Bi$_{2}$Sb$_{2}$Ga$_{2}$Te$_{9}$ (C2/m) was studied in rev-vdW-DF2, where its Bi–neighbour distance averaged over the 6 closest atoms equals 3.147 Å.